compound  symmetry  case  theory  remark  energy relative to the P1 order with 67% unlike pairs [meV/atom]
AgCuGa2Te3Se  P1  P1 order with 50% unlike pairs  HSE06  doubtful: it includes the strain energy of another functional's geometry  48.17